DFT results

CeO12Sr3Ti4 (space group #6) was studied in r²SCAN+U, where its DOS at the Fermi level equals 0.15 per eV per atom.